First-principles data

Q: What does r2SCAN give for Li4SrYb2P4 (Immm, #71)?
A: The magnetic moment is 0.32 μB/formula unit.

Task: estimate the rVV10 result for ZrVS4 (P2/m, #10) (remark: another spin order may be lower).
Answer: magnetic moment per formula unit 1.00 μB